Computed values

Sc₄Ti₄N₇ (space group No. 160) | r2SCAN meta-GGA | net magnetic moment 0.00 μB/formula unit
Cs2K3Zn5As5 (space group P-6m2) | r2SCAN+rVV10 | net magnetic moment 0.00 μB/formula unit
CoPtCu (space group No. 107) | DFT-LDA (remark: another spin order may be lower) | net magnetic moment 1.98 μB/formula unit
RuFe (space group No. 65) | r2SCAN meta-GGA (remark: another spin order may be lower) | net magnetic moment 4.10 μB/formula unit
LaAc₂Bi₃Te₂ (space group No. 139) | DFT (PBEsol) | net magnetic moment 0.00 μB/formula unit
mullite-type Bi₂Ga₄O₉ | HSE06 hybrid DFT | net magnetic moment 0.00 μB/formula unit
RhAsO₄ (space group No. 109) | r2SCAN meta-GGA | net magnetic moment 0.00 μB/formula unit
Nb₂VC (space group No. 194) | DFT (PBEsol) (remark: another spin order may be lower) | net magnetic moment 1.42 μB/formula unit
SmLu₂Pd₂ (space group No. 65) | r2SCAN meta-GGA (remark: 4f moments left out) | net magnetic moment 0.00 μB/formula unit
Li₂Sm₂Zn₁₅ (space group No. 166) | r2SCAN meta-GGA (remark: 4f moments left out) | net magnetic moment 0.00 μB/formula unit
Pd2SnRuTe6 (space group P2/m) | r2SCAN+rVV10 | net magnetic moment 0.00 μB/formula unit
Ti₆CoSb (space group No. 200) | r2SCAN meta-GGA | net magnetic moment 0.97 μB/formula unit